r2SCAN meta-GGA gives Tb3Co3Ga (#63) a density of electronic states at εF of 0.55 per eV per atom.
HSE06 hybrid DFT gives Ba4LaPt3O12 (C2/m) a calculated energy gap for one spin direction of 3.84 eV.
r2SCAN meta-GGA gives CeCuOTe (#129) an E_form of -2.00 eV/atom.
r2SCAN meta-GGA predicts that Li7Cu6O12 (#2) has a calculated insulating-spin bandgap of 0.96 eV.
r2SCAN meta-GGA gives BaCa3Rh (#1) an average QTAIM atomic volume of Ba of 40.1 Å3, an average QTAIM atomic volume of Ca of 28.4 Å3 and an average QTAIM atomic volume of Rh of 63.5 Å3.
r2SCAN+rVV10 gives Cs3BaPb2Br9 (P-3m1) an E_hull of 72 meV per atom, an atomisation energy per atom of 3.32 eV/atom, a mass density of 4.25 g cm⁻³ and a ΔEf with SOC of -1.671 eV/atom.
r2SCAN meta-GGA gives Lu(CO3)(OH) (#19) a principal EFG component Vzz at the Lu site of -24.4 ×10²¹ V/m², a (Vxx − Vyy)/Vzz at the Lu site of 0.35, a modulus of the lutetium nuclear quadrupole coupling e²Qq/h of 2056 MHz, a frequency of the uppermost Lu NQR line of 435 MHz, a principal EFG component Vzz at the H site of 4.14 ×10²¹ V/m² and a (Vxx − Vyy)/Vzz at the H site of 0.04.
r2SCAN meta-GGA predicts that Ir3Si2 (P-3m1) has an rms atomic displacement of iridium per Cartesian direction at 298 K of 0.056 Å and an rms atomic displacement of silicon per Cartesian direction at 298 K of 0.064 Å.
r2SCAN+rVV10 predicts that KTlPdBr6 (#5) has a number of 3p electrons per potassium atom in filled states of 6.0, a centroid of the occupied K 3p PDOS (E_VBM = 0) of -12.68 eV, a number of 6s electrons per thallium atom in filled states of 1.2, a centroid of the occupied Tl 6s PDOS (E_VBM = 0) of -6.13 eV, a number of 6p electrons per thallium atom in filled states of 1.4 and a number of 4d electrons per palladium atom in filled states of 8.9.
r2SCAN meta-GGA gives a neutral vacant Ir site in IrZnGa4 (#140) (24-atom cell, from the pure elements) a ΔEf of 2.21 eV.
SevenNet-l3i5 (machine-learned potential) predicts that LiYS2 (I41/amd) (+1.6% biaxial strain in the (001) plane) has an energy relative to the unstrained structure of 5.000 meV per atom and a mean in-plane stress σ∥ (positive = tensile) of 2.328 GPa.
r2SCAN meta-GGA gives Re3Tc (#194) a principal EFG component Vzz at the Re site of -6.13 ×10²¹ V/m², a (Vxx − Vyy)/Vzz at the Re site of 0.40, a modulus of the rhenium nuclear quadrupole coupling e²Qq/h of 287 MHz, a frequency of the uppermost Re NQR line of 83.7 MHz, a principal EFG component Vzz at the Tc site of -2.41 ×10²¹ V/m² and a (Vxx − Vyy)/Vzz at the Tc site of 0.00.